{"formula": "K4HgBi2", "sg": "R-3m", "xc": "r²SCAN+rVV10", "energy above hull [meV/atom]": 14, "cohesive energy [eV/atom]": 1.83, "density [g/cm³]": 4.05, "formation energy with spin-orbit coupling [eV/atom]": -0.483}